First-principles data

Ca3AgGa2 (#123) was studied in LAK, where its cell volume (Z = 1) equals 153.7 Å³. Within r2SCAN, AlSiP (Cm) is found to have a unit-cell volume (Z = 4) of 246.3 Å³. Within PBEsol, CdZn3S3Se (#6) is found to have a unit cell volume (8 atoms) of 170.6 Å³. Within MACE-MPA-0 (machine-learned potential), La3FeAl2O9 (#123) is found to have a conventional cell volume (Z = 1) of 172.1 Å³. CoMnNiS4 (#74) was studied in MACE-MPA-0 (machine-learned potential), where its volume of the conventional unit cell (Z = 4) equals 428.6 Å³. ytterbium nickel borocarbide (YbNi2B2C) (#139) was studied in r2SCAN, where its unit-cell volume (12 atoms) equals 126.6 Å³. Ac3LuO4Se2 (#8) was studied in PBEsol, where its unit-cell volume (Z = 2) equals 416.6 Å³. Within PBEsol, InB2PAs2 (#156) is found to have a unit cell volume of 102.2 Å³ and a number of formula units Z of 1. ordered AlP0.2Sb0.8 (#82) was studied in PBEsol, where its cell volume (20 atoms) equals 545.1 Å³. Cs2CdBr4 (Fd-3m) was studied in PBE, where its conventional cell volume equals 2630 Å³, its number of formula units Z equals 8 and its volume per atom equals 46.97 Å³. Within HSE06, Sr2Mg2SiSn (#11) is found to have a cell volume (12 atoms) of 336.9 Å³. Within PBEsol, Cu2Ag3 (#12) is found to have a unit-cell volume of 146.0 Å³ and a number of atoms in the cell of 10. Within PET-OMAD-S (machine-learned potential), Al5Sn (#65) is found to have a cell volume (Z = 2) of 215.1 Å³ and a volume per atom of 17.93 Å³. indium(II) bromide (InBr2) (#12) was studied in rVV10, where its volume of the unit cell equals 432.9 Å³, its number of formula units Z equals 4 and its volume per atom equals 36.08 Å³. Within r2SCAN, PbCd2Hg2Se5 (#119) is found to have a unit cell volume (20 atoms) of 622.6 Å³ and a volume per atom of 31.13 Å³. ReIr (#51) was studied in r2SCAN, where its volume of the unit cell (4 atoms) equals 57.16 Å³. Within PET-MAD-S 1.6 (machine-learned potential), ordered In0.25Al0.75N (#6) is found to have a unit cell volume of 92.79 Å³ and a number of atoms in the cell of 8. zircon-type lutetium(III) phosphate (#141) was studied in r2SCAN, where its conventional cell volume (Z = 4) equals 275.6 Å³. Within PBE, TiSiC2 (#160) is found to have a conventional cell volume (hexagonal axes) of 142.1 Å³ and a number of atoms in the cell of 12. ordered Ga0.5Al0.5P (#160) was studied in MACE-MPA-0 (machine-learned potential), where its unit cell volume (hexagonal axes, 12 atoms) equals 250.0 Å³. Within r2SCAN, Cu10In7 (#12) is found to have a volume of the conventional unit cell (68 atoms) of 1095 Å³. Within BEEF-vdW, Pb4V2O4(Se2O5)(SeO3)4 (#43) is found to have a unit cell volume of 4433 Å³ and a number of formula units Z of 8. Within r2SCAN, D022 TaAl3 (I4/mmm) is found to have a unit cell volume (8 atoms) of 125.0 Å³ and a volume per atom of 15.62 Å³. Within SevenNet-0 (machine-learned potential), MgAg2SiTe4 (#42) is found to have a volume of the conventional unit cell (32 atoms) of 1028 Å³ and a volume per atom of 32.13 Å³.